Computed values

With r2SCAN meta-GGA, we obtain for CoNi$_{3}$Y$_{3}$ (C2/m, No. 12) a calculated E$_{g}$ of 0.00 eV. With r2SCAN meta-GGA, we obtain for Ga$_{2}$NiRh$_{3}$ (P4/mmm, No. 123) a calculated E$_{g}$ of 0.00 eV. Calculations on Co$_{3}$Cu$_{5}$ (Pmm2, No. 25) with DFT (PBEsol) yield a calculated E$_{g}$ of 0.00 eV. Calculations on HgMg$_{2}$PbTe$_{4}$ (P3m1, No. 156) with M11 yield a calculated E$_{g}$ of 5.26 eV.